DFT results

r²SCAN+rVV10 run on film of hexagonal Sc2O2S(0001) on rhombohedral CrGeTe3(0001) finished: work of separation W_sep = 0.30 J/m^2, shortest interfacial contact distance = 3.38 Å, interface dipole potential = 0.14 eV